DFT results

r2SCAN gives rhombohedral Fe3AlC [R-3m] a Δa/a0 in percent at a ΔV/V0 of 1% of 0.28 and a percent change in lattice parameter c per 1% change in volume of 0.43.
r²SCAN+rVV10 gives Na3Sr3GaP4 [P63mc] a Δa/a0 in percent at a ΔV/V0 of 1% of 0.34 and a percent change in lattice parameter c per 1% change in volume of 0.31.